Compound, Space group, Method, Remark, Result
Tl₃PbBi, I4mm, r²SCAN+rVV10, -, conventional cell volume 301.9 Å³; number of atoms in the cell 10
Cu₂Mn₂AsSb, P4mm, GGA-PBE, not the ground state, unit cell volume 91.48 Å³; number of formula units Z 1
TiMoCr₂, Fm3̄m, GGA-PBE, -, cell volume (Z = 4) 219.3 Å³
Cu7FeV8O32, C2/m, HSE06+D3, -, volume of the conventional unit cell (Z = 2) 1007 Å³